Within DFT-PBEsol, Mg3ZnSiGeO8 (space group P3m1) is found to have a unit-cell volume of 150.3 Å³ and a number of formula units Z of 1.
Within PET-OMat-S (machine-learned potential), CuIn3As2Se2 (space group P-4m2) is found to have a unit-cell volume (Z = 1) of 219.6 Å³ and a volume per atom of 27.45 Å³.